Simulation summary

## AcON [No. 12]
DFT-HSE06 results
calculated minimum vertical gap between the valence and conduction bands: 2.00 eV
calculated SOC-corrected band gap: 1.96 eV

## Au2SiS3 [No. 36]
r²SCAN+rVV10 shifted to the HSE06 gap results
calculated energy difference ΔE (absorption onset minus band gap): 0.51 eV
photon energy at which the direct absorption coefficient reaches 10 μm⁻¹: 3.19 eV
589 nm absorption coefficient due to k-conserving transitions: 0.00 per μm
limiting efficiency of a 0.5-micrometre-thick solar cell based on the direct absorption spectrum: 10.6 %

## TiNi6Ge [No. 123]
DFT-r2SCAN results
mean Bader charge on titanium atoms: 1.44 e
mean Bader charge on nickel atoms: -0.27 e
mean Bader charge on germanium atoms: 0.20 e

## MgFeP2O7 [No. 2]
r²SCAN+U results
shortest P–O distance: 1.51 Å
shortest Fe–O distance: 1.98 Å
shortest Mg–O distance: 2.04 Å

## AgNCO [R-3]
DD-r²SCANH results
calculated maximum bandgap in the neighbourhood of the Fermi energy: 5.695 eV
calculated gap between the highest occupied and lowest unoccupied levels: 5.695 eV

## NaGe3P3 [No. 26]
DFT-r2SCAN results
elastic stiffness constant C44: 11.1 GPa
elastic stiffness constant C55: 32.6 GPa
elastic stiffness constant C66: 13.0 GPa

## RbNaGe2O5 [No. 33]
derived from HSE06, and from the study of self-trapping (r²SCAN, with the carrier's self-interaction removed), with any spin-orbit correction results
calculated bandgap with any SOC correction, minus the depth of the hole polaron level: 2.57 eV

## α-iron tetraphosphide, vacancy on the P sublattice (V_P), site multiplicity 4, Wyckoff letter e, coordinates 0.35 0.11 0.15
r²SCAN with HSE06 band edges results
remark: further charges may be stable
0–0 transition energy for hole capture starting from charge state -1: 1.14 eV
lattice relaxation energy for hole capture by the -1 charge state: 0.11 eV
average vibrational quantum for hole capture by a center of charge -1: 35 meV
S (Huang–Rhys, lower bound) for h⁺ capture at q = -1: 3.3
classical energy barrier for hole capture by multiphonon emission at charge -1: 2.29 eV
peak photon energy emitted if hole capture by the -1 charge state is radiative: 1.02 eV

## La2Al2Ge [Cmcm]
DFT (LDA) results
density of states within about 0.4 eV of the Fermi energy: 0.646 states/eV per atom

## Ni2Pt6Al [No. 136]
r²SCAN+SOC results
magnetic hardness parameter √(K/(μ₀M_s²)): 4.95
upper bound on (BH)_max: 10 kJ/m³
net spin magnetization: 0.23 T

## PbSi7C8 [No. 115]
GFN1-xTB (tight binding) results
mean atomic volume: 12 Å³/atom

## TeSe4 [Cc]
r²SCAN+rVV10 results
remark: elastically unstable
elastic stiffness constant C11: 17.3 GPa
elastic stiffness constant C12: 8.5 GPa
elastic stiffness constant C13: 18.1 GPa
elastic stiffness constant C22: 12.1 GPa
elastic stiffness constant C23: 13.1 GPa
elastic stiffness constant C33: 33.8 GPa

## alpha-diarsenic tritelluride, conduction-band electrons
r²SCAN+SOC results
remark: The undoped crystal's own electrons and holes change the coefficient by 10 μV/K or more up to 10¹⁸ per cm³ at 600 K and up to 10¹⁹ at 900 K, and the second set's often at heavier doping and lower temperature too. Those values hang on the gap, and on giving electrons and holes the same relaxation time. r2SCAN usually makes a gap too narrow. HSE06 gives these bands a gap of 0.58 eV
300 K Seebeck coefficient when doped to 1e+18 carriers per cubic centimeter: -379 μV K⁻¹
300 K Seebeck coefficient when doped to 1e+19 carriers per cubic centimeter: -208 μV K⁻¹
300 K Seebeck coefficient when doped to 1e+20 carriers per cubic centimeter: -102 μV K⁻¹
300 K Seebeck coefficient when doped to 1e+21 carriers per cubic centimeter: -37 μV K⁻¹

## Ca2MgIr3 [No. 194]
DFT-r2SCAN results
ε_2^inter(3 eV): 13
ε_2^inter(5 eV): 5.9

## orthorhombic monostrontium ruthenate, neutral vacancy on the O sublattice (V_O), 8d site (0.22, 0.53, 0.72), O-rich conditions
DFT-r2SCAN results
defect formation energy without geometry optimisation: 4.26 eV
change in total magnetic moment: 0.0 μ_B

## Hf2Ir5Si3 [No. 36]
DFT-r2SCAN results
mean Bader charge on hafnium atoms: 1.85 e
mean Bader charge on iridium atoms: -1.38 e
mean Bader charge on silicon atoms: 1.06 e